First-principles data

CaGeCrO4 (Pnma) / PBE+U / total magnetic moment 0.00 μB per formula unit
SnPrNaS3 (P3m1) / r2SCAN+rVV10 (remark: 4f moments left out) / total magnetic moment 0.00 μB per formula unit
Re2LaSi2 (Imma) / r2SCAN meta-GGA / total magnetic moment 0.00 μB per formula unit
LaSrAsSe (P4/mmm) / r2SCAN+rVV10 / total magnetic moment 0.00 μB per formula unit
Rh5IrCe2B2 (I4/mmm) / optPBE-vdW / total magnetic moment 0.32 μB per formula unit
1T-Nb2CS2 / r2SCAN meta-GGA / total magnetic moment 0.00 μB per formula unit
Hg3CuTi4 (I4/mmm) / r2SCAN meta-GGA (remark: another spin order may be lower) / total magnetic moment 4.00 μB per formula unit
VLaOTe2 (C2/m) / r2SCAN meta-GGA (remark: the magnetic order is undecided) / total magnetic moment 2.20 μB per formula unit
Ca7Ag24LiF48 (Cm) / r2SCAN meta-GGA / total magnetic moment 1.00 μB per formula unit
Pt2ErSi2 (P4/nmm) / r2SCAN meta-GGA (remark: 4f moments left out) / total magnetic moment 0.00 μB per formula unit
SnFeMn2 (P4/mmm) / vdW-DF-cx (remark: other calculations of this phase find no net moment) / total magnetic moment 6.12 μB per formula unit
MoAgCs2Cl6 (Fm-3m) / r2SCAN+rVV10 / total magnetic moment 0.00 μB per formula unit